Computed values

According to Eliashberg theory (on r²SCAN's linear response, with PBEsol's spin-orbit correction), Ag2LaSb2 (space group #63) has a Sommerfeld coefficient γ in r2SCAN, with any correction for spin-orbit coupling of 5.71 mJ/(mol K²), a superconducting temperature by anisotropic Eliashberg theory in r2SCAN, with any correction for spin-orbit coupling of 1.1 K, an electron-phonon coupling λ of 0.53, a superconducting temperature by isotropic Eliashberg theory in r2SCAN, with any correction for spin-orbit coupling of 0.7 K, a London penetration depth without defects in r2SCAN, with any correction for spin-orbit coupling of 62 nm and a coherence length without defects in r2SCAN, with any correction for spin-orbit coupling of 852 nm.
According to DFT (r2SCAN), CdN3VZn (space group #8) has a mean distance from the V site to its 4 nearest neighbours of 1.826 Å.
At the DFT (r2SCAN) level, ScSiZn (space group #194) shows a mean Bader basin volume (Sc) of 11.4 Å³, a mean Bader basin volume (Zn) of 16.1 Å³ and a mean Bader basin volume (Si) of 22.0 Å³.
According to r²SCAN+SOC, the point defect Ga_{Sn} in CSn2Y4 (space group #139) (1 of 10 replaced) has a substitution energy of 1.08 eV.
According to DFT (r2SCAN), H2InRb (space group #62) has a quadrupole coupling size (In) of 137 MHz and a highest NQR line (In) of 22.8 MHz.
At the r²SCAN+rVV10 level, Bi3Sb (space group R3m) shows a nearest neighbours (Bi–Sb) of 3.01 Å and a nearest neighbours (Bi–Bi) of 3.06 Å.
According to DFT (r2SCAN), GaLa2Ni3Sn4 (space group #115) has a mean interband ε2 from 800 to 2500 nm of 26.
According to DFT (r2SCAN), AcPd3Au2 (space group P6/mmm) has an interband ε2 (3 eV) of 12 and an interband ε2 (5 eV) of 6.4.
According to r²SCAN+rVV10, C7H3OClF2 (space group #2) has an elastic constant (C44) of 3.6 GPa, an elastic constant (C55) of 9.7 GPa, an elastic constant (C66) of 3.1 GPa, an elastic constant (C14) of -0.7 GPa, an elastic constant (C15) of -1.8 GPa and an elastic constant (C16) of -0.7 GPa.
At the DFT (r2SCAN) level, the 119Sn Mössbauer parameters of IrSnTi6 (space group #38) shows an isomer shift against CaSnO3 or SnO2 (Sn) of 1.59 mm/s, a quadrupole splitting (Sn) of 0.29 mm/s, a field gradient Vzz (Sn) of -3.44 ×10²¹ V/m² and a field gradient's asymmetry (Sn) of 0.40.
According to r²SCAN with HSE06 band edges, the point defect Zn_{Ca} in As2CaZn2 (space group #164) has an emission width at 300 K (hole capture at charge -1) of 0.31 eV.
At the r²SCAN+rVV10 with HSE06 band edges level, Fm-3m YP(100) on P63mc InN(10-10) (remark: this method failed a lab check: a barrier's change between two metals on one substrate) shows an electron barrier of -0.569 eV and a hole barrier of 1.25 eV.